DFT results

LiSc3O [Pm-3m] | DFT-r2SCAN | volume of the conventional unit cell (5 atoms) 87.90 Å³
Y3MgNi14 [R3m] | DFT-r2SCAN | conventional cell volume (hexagonal axes) 726.8 Å³ | number of atoms in the cell 54 | volume per atom 13.46 Å³
Cd4SSe3 [Pmn21] | optPBE-vdW | unit cell volume 466.7 Å³ | number of atoms in the cell 16
InTiTaO6 [P312] | DFT-r2SCAN | cell volume V 104.7 Å³ | number of atoms in the cell 9
Rh4Zn3Ge [R-3m] | DFT-r2SCAN | unit cell volume (hexagonal axes) 319.9 Å³ | number of formula units Z 3
Bi2SnTeO8 [P-1] | DFT-HSE06 | cell volume V 160.0 Å³ | number of atoms in the cell 12
ZnTeCl [P21/m] | r2SCAN+D3(BJ) | conventional cell volume 160.9 Å³ | number of formula units Z 2
BaPd2As2 [P4/mmm] | MACE-MPA-0 (machine-learned potential) (remark: doubtful: it relaxed to a cell whose proportions differ from the given one's by over 8%) | unit cell volume (5 atoms) 112.8 Å³